Simulation summary

the study of a defect (r2SCAN, against HSE06's band edges) gives an interstitial K atom (K_i) in magnesium boron nitride (P4/mmm) a defect's formation energy in mid-gap, under the growth that favours it of 5.37 eV.
the study of a defect (r2SCAN+rVV10, against HSE06's band edges) predicts that a Sb dopant on a Te site (SbTe) in zinc-blende magnesium telluride has a defect's formation energy in mid-gap, under the growth that favours it of 0.86 eV.
the study of a defect (r2SCAN, against HSE06's band edges) predicts that a Ni dopant on a Cu site (NiCu) in AlCuS4Zn2 (I-42m) has a defect's formation energy in mid-gap, under the growth that favours it of 0.45 eV.